crystal & theory & remark & result & lab value \\
\hline
Bi2Te3 (0001) with a XeF2 (110) overlayer & r²SCAN+rVV10 & - & work of interfacial separation 0.18 J m-2; minimum interfacial distance 3.48 Å; interface dipole Δ -0.16 eV & - \\
SrTe (100) with a monoclinic HfO2 (11-1) overlayer & r²SCAN+rVV10 & - & work of interfacial separation 0.646 J m-2; minimum interfacial distance 2.44 Å; interface dipole Δ 0.320 eV & - \\
ScGe (111) with a Ta (100) overlayer & r²SCAN+rVV10 & - & work of interfacial separation 2.89 J m-2; minimum interfacial distance 2.50 Å; contact potential difference -0.21 eV & - \\
FeNi3 (110) with an In (110) overlayer, fit 2 & r²SCAN+rVV10 & - & work of interfacial separation 2.86 J m-2; minimum interfacial distance 2.58 Å; contact potential difference -0.243 eV & - \\
Bi2OS2 (001) with a TaS2 (0001) overlayer & r²SCAN+rVV10 & this method failed a lab check: work of separation & work of interfacial separation 0.39 J m-2 & - \\
Ru (0001)/SnO2 (101) interface & r²SCAN+rVV10 & this method failed a lab check: a work of adhesion's change between two substrates & work of separation (WoS) 2.44 J m-2; work of adhesion (capped at twice the metal surface energy) 2.44 J m-2; Young contact angle θ_Y 104 deg & - \\
R-3m Sb(01-15) on P42/mnm GeO2(100), fit 2 & r²SCAN+rVV10 & this method failed a lab check: work of separation & work of interfacial separation 0.286 J m-2 & - \\
GeAsSe (001) with a ZrH2 (112) overlayer & r²SCAN+rVV10 & this method failed a lab check: work of separation & work of interfacial separation 1.11 J m-2 & - \\
W (110)/MgF2 (100) interface & r²SCAN+rVV10 & this method failed a lab check: a work of adhesion's change between two substrates & work of separation (WoS) 0.660 J m-2; work of adhesion (capped at twice the metal surface energy) 0.656 J m-2; Young contact angle θ_Y 146 deg & - \\
GaAs (111)A with a PbBr2 (001) overlayer, fit 2 & r²SCAN+rVV10 & - & work of interfacial separation 0.406 J m-2; minimum interfacial distance 2.50 Å; interface dipole Δ 0.264 eV & - \\
CuBSe2 (110) with an YZn (110) overlayer & r²SCAN+rVV10 & this method failed a lab check: work of separation & work of interfacial separation 1.86 J m-2 & - \\
I-42d CuAlS2(110) on Cmcm YBO3(100) & r²SCAN+rVV10 & - & work of interfacial separation 1.22 J m-2; minimum interfacial distance 1.78 Å; interface dipole Δ 2.53 eV & - \\
Fm-3m Ar(100) on Fm-3m MnS(100) & r²SCAN+rVV10 & - & work of interfacial separation 0.168 J m-2; minimum interfacial distance 3.51 Å; interface dipole Δ -0.323 eV & - \\
Na (110)/SnO2 (110) interface & r²SCAN+rVV10 & this method failed its lab check & work of separation (WoS) 1.91 J m-2; work of adhesion (capped at twice the metal surface energy) 0.53 J m-2; Young contact angle θ_Y 0 deg & - \\
hexagonal MoS2 (0001) with a TaSb2 (10-1) overlayer & r²SCAN+rVV10 & this method failed a lab check: work of separation & work of interfacial separation 0.30 J m-2 & - \\
SiGe (110) with a PbSe (110) overlayer & r²SCAN+rVV10 & - & work of interfacial separation 1.16 J m-2; minimum interfacial distance 2.31 Å; interface dipole Δ -0.70 eV & - \\
WO3 (001) with a Ti2O3 (01-12) overlayer & r²SCAN+rVV10 & this method failed a lab check: work of separation & work of interfacial separation 1.67 J m-2 & - \\
R-3m Bi2Se3(0001) on F-43m GaSb(111)A & r²SCAN+rVV10 & - & work of interfacial separation 0.65 J m-2; minimum interfacial distance 2.43 Å; interface dipole Δ 0.88 eV & - \\
F-43m HoAuSn(110) on Fd-3m Ge(110) & r²SCAN+rVV10 & - & work of interfacial separation 1.98 J m-2; minimum interfacial distance 2.57 Å; interface dipole Δ -0.690 eV & - \\
Ca2ZnN2 (001) with a SrHfO3 (101) overlayer & r²SCAN+rVV10 & - & work of interfacial separation 1.35 J m-2; minimum interfacial distance 2.23 Å; interface dipole Δ 2.48 eV & - \\
CuAlS2 (101) with a ZnGeP2 (101) overlayer, fit 2 & r²SCAN+rVV10 & - & work of separation (WoS) 1.19 J m-2; minimum distance across the interface 2.18 Å & - \\
Sb2S3 (100) with a Pb (100) overlayer & r²SCAN+rVV10 & this method failed a lab check: work of separation & work of interfacial separation 0.38 J m-2 & - \\
I41/amd ThCl4(101) on Pbam Bi2Al4O9(100), fit 2 & r²SCAN+rVV10 & - & work of interfacial separation 0.140 J m-2; minimum interfacial distance 3.34 Å; interface dipole Δ 0.0583 eV & - \\
Ti(0001) on Al2O3(100) (β-gallia structure) & r²SCAN+rVV10 & this method failed its lab check & work of separation (WoS) 1.33 J m-2; work of adhesion (capped at twice the metal surface energy) 1.33 J m-2; Young contact angle θ_Y 116 deg & Ti on Al2O3: work of adhesion 2.01 J/m² (single crystal, (0001) face, liquid metal) \\